DFT results

| compound | space group | theory | E_form [eV atom⁻¹] | observed |
|---|---|---|---|---|
| Li4AuBr5 | R3m | PET-OMat-S (machine-learned potential) | -1.33 | - |
| magnesium manganese(III) oxide | I41/a | r²SCAN+U | -2.32 | - |
| GaAlAsP | I212121 | r²SCAN | -0.58 | - |
| CaNi2RhB | P4/mmm | r²SCAN | -0.35 | - |
| La4P2Te | R-3m | r²SCAN+rVV10 | -1.58 | - |
| Sc3RuC4 | C2/m | r²SCAN | -0.59 | - |
| dialuminum trisulfide | Cc | PET-OMat-S+D3(BJ) (machine-learned potential) | -1.15 | Al2S3 (P61): formation enthalpy = -172.9 kcal/mol (298 K, combustion microbomb calorimetry) |
| SrIrF5 | C2/c | r²SCAN | -2.66 | - |